orthorhombic CuCrHfS₄ (Imma), calculated at 600 K
functional: DFT (r2SCAN)
50% quantile of the κL-weighted phonon frequency distribution: 38 1/cm
90% quantile of the κL-weighted phonon frequency distribution: 132 1/cm

orthorhombic AgAu₃Al₂ (Amm2)
functional: DFT-PBEsol
formation energy from the elements: -0.32 eV/atom

Al2SeSBrCl (Pm), 1 + 1 superlattice
functional: rev-vdW-DF2
remark: doubtful: two programs disagree under rev-vdW-DF2
reciprocal of the direction-averaged inverse hole effective mass: 1.099 m_0

tetragonal Sc₉HfIn₂ (P4/mmm)
functional: DFT (r2SCAN)
interstitial electron count per f.u.: 0.28

monoclinic C₈H₁₆Br₂S₂Se (C2/c)
functional: r2SCAN+rVV10
electric field gradient Vzz at Br: 41.3 ×10²¹ V/m²
EFG asymmetry parameter η at the Br site: 0.17
magnitude of CQ(Br): 308 MHz
highest Br NQR frequency: 155 MHz

tetragonal Ga₂SiTe (I4̄2d), temperature: 600, bands: hse06, carriers: holes, doping: 19
functional: perturbation theory (r2SCAN)
electronic contribution to the dielectric constant as entered in AMSET: 12.2

tetragonal ZrTiPd₂Cu₂Al₂ (P4̄m2), vanadium atom occupying a Ti lattice site, 1/4 substitution
functional: r2SCAN+SOC
remark: doubtful: it includes the strain energy of another functional's geometry
substitutional energy: 1.14 eV

MgSnP14 (Pnma)
functional: DFT (r2SCAN)
average atomic basin volume of magnesium from Bader analysis: 7.4 Å3
average atomic basin volume of tin from Bader analysis: 28.7 Å3
average atomic basin volume of phosphorus from Bader analysis: 23.1 Å3

rhombohedral CaSnF₆ (R3̄)
functional: DFT (r2SCAN)
V/N: 17.1 Å³/atom

tetragonal TiSb₂(110) grown on cubic BeTe(110)
functional: r2SCAN+rVV10
remark: this method failed a lab check: work of separation
work of separation: 0.609 J/m^2

RbNaMg2Br6 (C2/c)
functional: r2SCAN+rVV10
⟨q_Bader⟩(Rb): 0.85 e
⟨q_Bader⟩(Na): 0.88 e
⟨q_Bader⟩(Mg): 1.69 e
⟨q_Bader⟩(Br): -0.85 e

monoclinic zirconia, pair made of a Ga atom occupying a Zr lattice site and a Hf atom occupying a Zr lattice site
functional: PBE0
remark: the host may rearrange around Ga_Zr–Hf_Zr(+2); the host may rearrange around Ga_Zr(+2)
binding energy of the complex ((Ga_{Zr}–Hf_{Zr})²⁺ from Ga_{Zr}²⁺ + Hf_{Zr}⁰, energy cost of separating the pair): 0.00 eV

triclinic CsAuS₂O₈ (P1̄)
functional: DFT (LDA)
remark: doubtful
reciprocal of the direction-averaged inverse hole effective mass: 2.885 m_0

antiperovskite Nd₃AlC
functional: DFT (r2SCAN)
CIELAB lightness: 77
CIE 1976 a* coordinate: -4
colour coordinate b*: -2
C* value in CIELAB color space: 4

Cr3Ir (Pm-3n)
functional: DFT (r2SCAN)
lattice vibrational free energy at 50 K: 36 meV/atom
lattice vibrational free energy at 100 K: 34 meV/atom
lattice vibrational free energy at 200 K: 19 meV/atom
lattice vibrational free energy at 298 K: -7 meV/atom
lattice vibrational free energy at 600 K: -126 meV/atom
lattice vibrational free energy at 1000 K: -344 meV/atom

Sc2Co3Zn (P63/mmc)
functional: r2SCAN+SOC
orbital moment per Sc atom (M ∥ c): -0.004 Bohr magnetons
orbital moment per Co atom (M ∥ c): 0.066 Bohr magnetons
orbital moment per Co atom (M ∥ a): 0.065 Bohr magnetons